Calculated properties

1. tetragonal BePb4SSe4 (space group I4mm): PBE volume of the unit cell (Z = 2) 558.3 Å³
2. 1T-PtSe2 (space group P-3m1): rev-vdW-DF2 volume of the unit cell (3 atoms) 61.71 Å³, volume per atom 20.57 Å³
3. InGaNAs (space group R3m): PBEsol conventional cell volume (hexagonal axes, 12 atoms) 224.2 Å³
4. orthorhombic Nb4PdAg (space group Cmmm): optB88-vdW volume of the conventional unit cell 207.3 Å³, number of atoms in the cell 12, volume per atom 17.28 Å³